Computed values

crystal  symmetry  system  theory  Br migration energy E$_m$ (vacancy mechanism) [eV]
CsSn$_2$Br$_5$  #140  ion: Br, by: vacancy, directions: 1  r²SCAN+rVV10 (on a learned potential's structures, which DFT didn't relax again where its forces were small, with any size correction from that potential's own relaxations)  0.39